Simulation summary

According to r2SCAN meta-GGA, Mg2GeTe4 (I-42m) has a formation energy of -0.59 eV/atom.